DFT results

WS3 (P4/nmm) | rev-vdW-DF2 | volume of the conventional unit cell (8 atoms): 233.6 Å³
WCoNiRu (Pmmm) | DFT (r2SCAN) | unit cell volume (Z = 1): 50.16 Å³ | volume per atom: 12.54 Å³
V2Fe4SnGe (P4/mmm) | DFT (r2SCAN) | volume of the conventional unit cell: 102.6 Å³ | number of formula units Z: 1
CaMg2C3N6 (C2/m) | PET-OMAD-S (machine-learned potential) | volume of the unit cell: 284.6 Å³ | number of formula units Z: 2 | volume per atom: 11.86 Å³
Ti3ZnB4 (P-6m2) | DFT (r2SCAN) | unit cell volume: 85.20 Å³ | number of atoms in the cell: 8 | volume per atom: 10.65 Å³
Na6Po2O (P-3m1) | DFT (r2SCAN) | unit cell volume: 221.9 Å³ | number of atoms in the cell: 9
Li2SrPbO4 (I-42m) | rev-vdW-DF2 | unit-cell volume (Z = 2): 213.0 Å³
ordered GaAs0.4Sb0.6 (R-3m) | MACE-MPA-0 (machine-learned potential) | conventional cell volume (hexagonal axes): 657.5 Å³ | number of atoms in the cell: 30 | volume per atom: 21.92 Å³